Calculated properties

Calculations on LaMg₂Sb₂ [Cmcm] with hybrid DFT (HSE06) yield a calculated Eg (with SOC) of 0.00 eV.
With hybrid DFT (HSE06), we obtain for ordered Ga₀.₁₂₅Al₀.₈₇₅P [F4̄3m] a calculated Eg (with SOC) of 2.25 eV.
With DFT (r2SCAN), we obtain for Mg₁₄CoBi [P6̄m2] a calculated Eg (with SOC) of 0.00 eV.
Calculations on Li₂AgBi [F4̄3m] with hybrid DFT (HSE06) yield a calculated Eg (with SOC) of 0.00 eV.
Calculations on Mn6Co5Ir [Immm] with DFT (r2SCAN) yield a calculated Eg (with SOC) of 0.00 eV.
With DFT (r2SCAN), we obtain for Hf₆NiTe₂ [P6̄2m] a calculated Eg (with SOC) of 0.00 eV.
Calculations on La₄GeBi₂Se [P2/m] with r²SCAN+rVV10 yield a calculated Eg (with SOC) of 0.00 eV.
Calculations on Zr3Te2 [I4/mmm] with hybrid DFT (HSE06) yield a calculated Eg (with SOC) of 0.00 eV.
With r²SCAN+U, we obtain for Bi4CoFe3O8(AsO4)4 [P-1] a calculated Eg (with SOC) of 0.00 eV.
With hybrid DFT (HSE06), we obtain for a random alloy of CuGa0.733Rh0.267O2 [R-3m] a calculated Eg (with SOC) of 2.69 eV, a calculated min. direct Eg (sampled k-points) of 3.72 eV and a calculated bowing constant of the band gap of 0.97 eV.
With DFT (r2SCAN), we obtain for InSn₄Bi [C2/m] a calculated Eg (with SOC) of 0.00 eV.
Calculations on CoNi₂AuAl₄ [R3̄m] with DFT (r2SCAN) yield a calculated Eg (with SOC) of 0.00 eV.